Calculated properties

Calculations on CSi$_{3}$ [R3m] with GGA-PBEsol yield a unit cell volume (hexagonal axes, Z = 3) of 171.7 Å³.
With r²SCAN, we obtain for Co$_{3}$In$_{2}$Ge$_{2}$ [C2/m] a unit cell volume (Z = 2) of 222.7 Å³.
Calculations on MgHg$_{2}$SSe$_{2}$ [Cmc2$_{1}$] with PET-OMat-S (machine-learned potential) yield a volume of the conventional unit cell (Z = 4) of 673.3 Å³.
Calculations on TiNb$_{7}$ [P2/m] with r²SCAN yield a cell volume V of 142.7 Å³ and a number of formula units Z of 1.
Calculations on ScZn2 [P6/mmm] with GGA-PBE yield a unit cell volume of 52.59 Å³, a number of atoms in the cell of 3 and a volume per atom of 17.53 Å³.
Calculations on tetragonal LaBiOS$_{2}$ with r²SCAN+rVV10 yield a cell volume V of 227.2 Å³ and a number of atoms in the cell of 10.
With LDA, we obtain for ZnO a cell volume (Z = 2) of 45.89 Å³.
With r²SCAN, we obtain for B-type Sc$_{2}$O$_{3}$ [C2/m] a volume of the conventional unit cell of 332.1 Å³ and a number of formula units Z of 6.
Calculations on Zr$_{3}$Ti$_{3}$Sn$_{2}$Pb [P$\bar{6}$2m] with GGA-PBEsol yield a conventional cell volume of 184.7 Å³ and a number of formula units Z of 1.
Calculations on Mg$_{2}$ZrNi$_{4}$Ge [P4/mmm] with r²SCAN yield a unit cell volume (Z = 1) of 111.0 Å³.
Calculations on BaZn$_{2}$Bi$_{2}$ [P$\bar{3}$m1] with BEEF-vdW yield a cell volume V of 165.9 Å³ and a number of formula units Z of 1.
With PET-OMAD-S (machine-learned potential), we obtain for InGaPAs [Pmm2] a unit cell volume of 191.8 Å³ and a number of formula units Z of 2.
Calculations on BaCaPb [P4/nmm] with r²SCAN yield a unit cell volume (6 atoms) of 238.6 Å³ and a volume per atom of 39.77 Å³.
With GGA-PBEsol, we obtain for L12 Ag3Au [Pm-3m] a cell volume (Z = 1) of 66.71 Å³ and a volume per atom of 16.68 Å³.
Calculations on Y$_{6}$NiBr$_{10}$ [P$\bar{1}$] with r²SCAN+rVV10 yield a volume of the unit cell of 513.7 Å³ and a number of atoms in the cell of 17.
With PET-OMat-S (machine-learned potential), we obtain for PdNi$_{6}$AuIn$_{4}$ [Pmm2] a cell volume V of 202.8 Å³ and a number of atoms in the cell of 12.